First-principles data

compound  symmetry  case  functional  result
trigonal NiZrBr$_{6}$  P-31m  -  r2SCAN+U+rVV10 shifted to the HSE06 gap  ordinary-ray index of refraction at a wavelength of 589 nm 2.10; refractive index along the c axis at 589 nm 2.25
zircon-type ScVO4  I41/amd  Cr on Sc's site  r2SCAN with HSE06 band edges  0–0 transition energy for electron capture starting from charge state +1 2.86 eV; relaxation energy E$_{rel}$ (electron capture, initial charge +1) 0.76 eV; average phonon energy ⟨ħω⟩ for electron trapping at a defect of charge +1 87 meV; lower limit of the Huang-Rhys parameter for electron capture at q = +1 8.8; classical CC-diagram barrier to nonradiative electron trapping by a defect of charge +1 1.45 eV; emission maximum assuming radiative electron capture by a center of charge +1 2.10 eV
monoclinic dicesium sodium hexacyanocobaltate  P2$_{1}$/c  (001) surface plane, outermost layer N, subsurface a half-occupied layer of Cs and C, from the bulk band edges  HSE06 hybrid DFT  conduction band minimum below the vacuum level 1.1 eV
monoclinic C$_{10}$H$_{10}$N$_{4}$O$_{3}$  C2  -  r2SCAN+rVV10  minimum H–O interatomic distance 0.98 Å; minimum H–N interatomic distance 1.03 Å; minimum C–H interatomic distance 1.08 Å; minimum C–O interatomic distance 1.24 Å; minimum C–N interatomic distance 1.29 Å; nearest-neighbour N–N distance 1.36 Å